| crystal | symmetry | system | functional | lattice thermal conductivity in its best direction at 480 K by the Boltzmann equation in r2SCAN [W/(m K)] | mean lattice thermal conductivity with one isotope of each element at 480 K by the Boltzmann equation in r2SCAN [W/(m K)] | share of the heat-carrying phonons' scattering that is by four-phonon collisions at 480 K by the Boltzmann equation in r2SCAN [%] | free path beyond which half of the heat is carried at 480 K by the Boltzmann equation in r2SCAN [nm] | lattice thermal conductivity along a at 480 K by the Boltzmann equation in r2SCAN [W/(m K)] | lattice thermal conductivity along b at 480 K by the Boltzmann equation in r2SCAN [W/(m K)] |
|---|---|---|---|---|---|---|---|---|---|
| BaZnAsF | P4/nmm | temperature: 480 | DFT-r2SCAN | 2.82 | 2.54 | 10.7 | 14.0 | 2.82 | 2.82 |